First-principles data

rhombohedral LaKTe2 in R-3m by r2SCAN => volume of the conventional unit cell (hexagonal axes, Z = 3) 471.5 Å³, volume per atom 39.29 Å³